According to SevenNet-0 (machine-learned potential), Zr₂TiRuN₄ (zirconium titanium ruthenium nitride) in P2₁/m has a unit-cell volume of 181.8 Å³, a number of atoms in the cell of 16 and a volume per atom of 11.36 Å³.

At the r2SCAN meta-GGA level, La3Al2Si2 in C2/m shows a unit-cell volume (14 atoms) of 352.7 Å³ and a volume per atom of 25.19 Å³.